Computed values

According to DFT-r2SCAN, GeSiSn<sub>2</sub> (R3m) has a conventional cell volume (hexagonal axes) of 337.2 Å³ and a number of formula units Z of 3.

At the r2SCAN+rVV10 level, wurtzite CdS (P63mc) shows a conventional cell volume (4 atoms) of 100.2 Å³.

According to PET-OMat-S (machine-learned potential), AsCa<sub>2</sub>Li<sub>8</sub>P<sub>3</sub> (Pm) has a conventional cell volume (14 atoms) of 237.4 Å³.

According to DFT-PBEsol, β′-AgMg has a conventional cell volume of 35.36 Å³, a number of formula units Z of 1 and a volume per atom of 17.68 Å³.

According to DFT-HSE06, CaN<sub>3</sub>Ti<sub>2</sub> (Immm) has a conventional cell volume (12 atoms) of 140.7 Å³ and a volume per atom of 11.72 Å³.

At the DFT-r2SCAN level, HfRu<sub>6</sub>Sn (P4/mmm) shows a conventional cell volume (8 atoms) of 121.0 Å³.

According to DFT-r2SCAN, W2N3 (P63/mcm) has a conventional cell volume (20 atoms) of 215.6 Å³.

According to PET-OMAD-S+D3(BJ) (machine-learned potential), CMgSeZr (P3m1) has a conventional cell volume of 82.63 Å³ and a number of atoms in the cell of 4.

At the r2SCAN+rVV10 level, BaBiFTe<sub>2</sub> (P4/nmm) shows a conventional cell volume (Z = 2) of 314.3 Å³ and a volume per atom of 31.43 Å³.

At the DFT-PBE level, Cu<sub>2</sub>N<sub>2</sub>Sr (P2/m) shows a conventional cell volume (Z = 1) of 72.78 Å³.

At the DFT-PBE level, rock salt lanthanum monoarsenide (Fm-3m) shows a conventional cell volume of 239.4 Å³ and a number of formula units Z of 4.

According to DFT-PBEsol, CrFePd8Au2 (Fmmm) (remark: not the ground state) has a conventional cell volume of 702.7 Å³ and a number of atoms in the cell of 48.

According to DFT-HSE06, BeC<sub>2</sub>Li<sub>2</sub>N<sub>4</sub> (Ccce) has a conventional cell volume of 396.4 Å³, a number of atoms in the cell of 36 and a volume per atom of 11.01 Å³.

According to MACE-MPA-0 (machine-learned potential), MnZn11Ga (Cm) has a conventional cell volume of 411.1 Å³, a number of formula units Z of 2 and a volume per atom of 15.81 Å³.

According to DFT-PBEsol, body-centered cubic gold has a conventional cell volume (2 atoms) of 34.03 Å³ and a volume per atom of 17.02 Å³.

According to DFT-r2SCAN, As<sub>2</sub>Mg (I4<sub>1</sub>22) has a conventional cell volume of 290.5 Å³, a number of atoms in the cell of 12 and a volume per atom of 24.21 Å³.